BaSrCaRuO6 (F-43m) | LDA (remark: not the ground state; doubtful) | volume of the unit cell (40 atoms) 538.4 Å³
Ba4Co (Pm-3m) | HSE06 | cell volume 241.5 Å³ | number of formula units Z 1
NpAu2Sn2 (I4/mmm) | GGA-PBEsol (remark: not the ground state) | cell volume (Z = 2) 228.5 Å³
Cu2SnS3 (Cc) | OFR2 | cell volume V (Z = 4) 473.4 Å³ | volume per atom 19.72 Å³
Au5Al (P4/mmm) | PET-OMat-S (machine-learned potential) | conventional cell volume 105.7 Å³ | number of atoms in the cell 6
HgZn4STe4 (Imm2) | MACE-MPA-0 (machine-learned potential) | unit-cell volume (20 atoms) 581.6 Å³ | volume per atom 29.08 Å³
1T-CrTe2 | PBE+U | unit-cell volume 81.66 Å³ | number of formula units Z 1
K2BaLa2Ti4O13 (I4/mmm) | r²SCAN | cell volume 576.0 Å³ | number of atoms in the cell 44